Computed values

Within DFT-r2SCAN, BaCa2ZnO4 in Cmcm is found to have a Ca NQCC (absolute value) of 1.23 MHz, a highest zero-field quadrupole resonance frequency of the Ca nuclei of 0.264 MHz, a Vzz at the Zn nucleus of -3.11 ×10²¹ V/m², a Zn quadrupolar asymmetry parameter ηQ of 0.24, a Zn NQCC (absolute value) of 9.18 MHz and a highest zero-field quadrupole resonance frequency of the Zn nuclei of 2.72 MHz. C2H6ClCuSe in P21/c was studied in r2SCAN+rVV10 (remark: without LO-TO splitting), where its maximum zone-center phonon frequency (no LO-TO splitting) equals 3173 1/cm. Within DFT-r2SCAN, Sc2InN in Cmcm is found to have an optical dielectric constant (real part, 633 nm) of 4.7 and an ε″(633 nm) of 14. ordered In0.5Al0.5Bi in I-42d was studied in DFT-r2SCAN, where its T_vis (daylight, 200 nm thick film) equals 0.00 %, its −ε′/ε″ (555 nm) equals 0.00, its power reflection coefficient at 555 nm equals 38 % and its polarization contrast in reflectance at 555 nm equals 2 points.